First-principles data

ZnGa2TeSe3 [P1]
functional: r2SCAN+rVV10 and r2SCAN
maximum thickness-shear-mode (TSM) coupling coefficient k²: 0.3 %
maximum e31,f of a clamped film: 0.10 C/m2
largest energy harvesting figure of merit e31,f²/ε: 0.1 GPa

Zn2P2S6 [C2/m]
functional: HSE06
calculated direct gap Eg^dir: 3.57 eV
calculated fundamental gap including spin–orbit effects: 3.18 eV
experiment: optical gap 3.4 eV

Pd3PtS4 [P42/m], p-type conduction
functional: HSE06 with spin–orbit coupling
thermopower S with 1e+18 carriers/cm³ at 300 K: 610 μV/K
thermopower S with 1e+19 carriers/cm³ at 300 K: 412 μV/K
thermopower S with 1e+20 carriers/cm³ at 300 K: 224 μV/K
thermopower S with 1e+21 carriers/cm³ at 300 K: 61 μV/K

MgAlSi(100) [Pnma], outermost layer Mg, subsurface Al
functional: r2SCAN
surface energy σ: 0.93 J/m^2